Formula & Symmetry & Functional & Result & observed \\
\hline
WRh2Ir & Amm2 & r²SCAN & ΔE$_{hull}$ 0.0 meV per atom; cohesive energy per atom 6.81 eV per atom; total DOS at the Fermi energy 0.71 per eV per atom; band-structure Sommerfeld coefficient γ$_{band}$ 6.64 mJ/(mol K²); D$_{calc}$ 17.04 g/cm3; SOC-corrected formation energy -0.315 eV per atom & - \\
Pd$_5$Au$_2$Sn & I4/mmm & r²SCAN & ΔE$_{hull}$ 0.0 meV per atom; cohesive energy per atom 4.15 eV per atom; total DOS at the Fermi energy 0.17 per eV per atom; band-structure Sommerfeld coefficient γ$_{band}$ 3.28 mJ/(mol K²); D$_{calc}$ 13.48 g/cm3; SOC-corrected formation energy -0.322 eV per atom & - \\
Zr$_{10}$WSb$_5$ & I422 & r²SCAN & ΔE$_{hull}$ 40 meV per atom; cohesive energy per atom 5.51 eV per atom; total DOS at the Fermi energy 0.77 per eV per atom; band-structure Sommerfeld coefficient γ$_{band}$ 29.1 mJ/(mol K²); D$_{calc}$ 8.02 g/cm3; SOC-corrected formation energy -0.657 eV per atom & - \\
Sr$_3$Mg$_2$Pd$_4$ & C2/m & r²SCAN & ΔE$_{hull}$ 25 meV per atom; cohesive energy per atom 3.39 eV per atom; total DOS at the Fermi energy 0.46 per eV per atom; band-structure Sommerfeld coefficient γ$_{band}$ 9.81 mJ/(mol K²); D$_{calc}$ 5.52 g/cm3 & - \\
AgCu$_2$PdF$_8$ & C2/m & r²SCAN & ΔE$_{hull}$ 40 meV per atom; cohesive energy per atom 3.41 eV per atom; total DOS at the Fermi energy 0.27 per eV per atom; band-structure Sommerfeld coefficient γ$_{band}$ 7.7 mJ/(mol K²); D$_{calc}$ 5.32 g/cm3 & - \\
ScZrFe4 & F-43m & r²SCAN & ΔE$_{hull}$ 0.0 meV per atom; cohesive energy per atom 4.94 eV per atom; total DOS at the Fermi energy 0.34 per eV per atom; band-structure Sommerfeld coefficient γ$_{band}$ 4.86 mJ/(mol K²); D$_{calc}$ 6.76 g/cm3 & - \\
Nb4Mo2Al3C3 & C2/c & r²SCAN & ΔE$_{hull}$ 78 meV per atom; cohesive energy per atom 6.35 eV per atom; total DOS at the Fermi energy 0.34 per eV per atom; band-structure Sommerfeld coefficient γ$_{band}$ 9.7 mJ/(mol K²); D$_{calc}$ 6.70 g/cm3 & - \\
Ni2RhI6 & C2/m & r2SCAN+U+rVV10 & ΔE$_{hull}$ 58 meV per atom; total DOS at the Fermi energy 0.17 per eV per atom; band-structure Sommerfeld coefficient γ$_{band}$ 3.69 mJ/(mol K²); D$_{calc}$ 6.09 g/cm3; SOC-corrected formation energy -0.226 eV per atom & - \\
Cu$_2$HgGeSe$_3$S & Cm & r²SCAN & ΔE$_{hull}$ 11 meV per atom; cohesive energy per atom 3.15 eV per atom; total DOS at the Fermi energy 0.003 per eV per atom; band-structure Sommerfeld coefficient γ$_{band}$ 0.048 mJ/(mol K²); D$_{calc}$ 6.22 g/cm3; SOC-corrected formation energy -0.319 eV per atom & - \\
HfCr$_2$Ga$_4$ & I4/mmm & r²SCAN & ΔE$_{hull}$ 61 meV per atom; cohesive energy per atom 3.75 eV per atom; total DOS at the Fermi energy 0.24 per eV per atom; band-structure Sommerfeld coefficient γ$_{band}$ 3.92 mJ/(mol K²); D$_{calc}$ 8.55 g/cm3; SOC-corrected formation energy -0.225 eV per atom & - \\
MgCoRh$_2$ & P4/mmm & r²SCAN & ΔE$_{hull}$ 21 meV per atom; cohesive energy per atom 4.56 eV per atom; total DOS at the Fermi energy 0.57 per eV per atom; band-structure Sommerfeld coefficient γ$_{band}$ 5.40 mJ/(mol K²); D$_{calc}$ 8.60 g/cm3 & - \\
CuAl & C2/m & r²SCAN & ΔE$_{hull}$ 66 meV per atom; cohesive energy per atom 3.92 eV per atom; total DOS at the Fermi energy 0.23 per eV per atom; band-structure Sommerfeld coefficient γ$_{band}$ 1.10 mJ/(mol K²); D$_{calc}$ 5.74 g/cm3 & CuAl (η, C2/m): density 5.31 g/cm³ \\